DFT results

Within r2SCAN+D3(BJ), C12H8AuN5O3 (C2, no. 5) (-0.75% (001) biaxial strain) is found to have a maximum first-shell bond length around carbon of 1.420 angstrom and a relative change in the (001) interplanar spacing of 0.812 %.